First-principles data

crystal & symmetry & theory & result \\
\hline
3R-CuGaO2 & - & B3LYP & unit cell volume (hexagonal axes, 12 atoms) 136.0 Å³; volume per atom 11.33 Å³ \\
ZrGeO4 & Cmmm & r2SCAN meta-GGA & unit cell volume 133.8 Å³; number of formula units Z 2 \\
MoCu6Zn & P4/mmm & r2SCAN+rVV10 & unit cell volume (Z = 1) 97.60 Å³ \\
Rb2Gd4Ag4S9 & C2/m & r2SCAN meta-GGA & unit cell volume (Z = 2) 926.4 Å³ \\
Be(OH)F & Ima2 & r2SCAN meta-GGA & unit cell volume 153.4 Å³; number of formula units Z 4 \\
MgHg3Zn2Te6 & P3m1 & BLYP & unit cell volume 435.9 Å³; number of formula units Z 1 \\
LiNd2O3 & Immm & r2SCAN meta-GGA & unit cell volume (Z = 2) 161.2 Å³ \\
Cu2HfCl6 & P-3 & rev-vdW-DF2 & unit cell volume (9 atoms) 205.9 Å³; volume per atom 22.88 Å³ \\